Cu1 P2 Sn1 (I-42d, no. 122) / DFT (PBEsol) / volume of the conventional unit cell (Z = 4) 331.6 Å³
YSc2SnC (P4/mmm) / DFT (r2SCAN) / volume of the conventional unit cell (Z = 1) 100.9 Å³
Ce1 Cu1 P1 (P6<sub>3</sub>/mmc, no. 194) / DFT (r2SCAN) / volume of the conventional unit cell 115.0 Å³ / number of formula units Z 2
Ba1 Pb1 Pd1 Si2 (I4mm, no. 107) / OFR2 / volume of the conventional unit cell 228.4 Å³ / number of formula units Z 2 / volume per atom 22.84 Å³
Au3 Y1 (Pmmn, no. 59) / DFT (r2SCAN) / volume of the conventional unit cell 158.6 Å³ / number of atoms in the cell 8
Al1 Am1 N2 (Fdd2, no. 43) / DFT (r2SCAN) / volume of the conventional unit cell (Z = 8) 433.6 Å³
Al1 Co1 (Pmmn, no. 59) / DFT (PBE) / volume of the conventional unit cell (4 atoms) 48.88 Å³
Ca1 Co1 Pt2 Si2 (Cmmm, no. 65) / DFT (r2SCAN) / volume of the conventional unit cell 186.6 Å³ / number of formula units Z 2 / volume per atom 15.55 Å³
FeCo8Ni23 (P4/mmm) / DFT (r2SCAN) / volume of the conventional unit cell 342.4 Å³ / number of atoms in the cell 32
Au4Al2Sn3BiSb2 (I-42m) / DFT (LDA) / volume of the conventional unit cell (24 atoms) 569.1 Å³
β-Dy<sub>2</sub>B<sub>4</sub>O<sub>9</sub> / hybrid DFT (HSE06) / volume of the conventional unit cell 274.5 Å³ / number of atoms in the cell 30
Ga6 In1 P4 Sb3 (Cm, no. 8) / DFT (r2SCAN) / volume of the conventional unit cell (28 atoms) 682.1 Å³
Al1 Ga6 In1 Sb8 (F-43m, no. 216) / DFT (PBE) / volume of the conventional unit cell 1974 Å³ / number of formula units Z 4
C1 O5 Tl2 (Fmm2, no. 42) / r²SCAN+rVV10 / volume of the conventional unit cell 391.4 Å³ / number of formula units Z 4
Cu2TiTe3 (Imm2) / DFT (PBEsol) / volume of the conventional unit cell (12 atoms) 315.8 Å³
PbSi3C2Ge2 (P3m1) / DFT (LDA) / volume of the conventional unit cell (Z = 1) 127.5 Å³ / volume per atom 15.93 Å³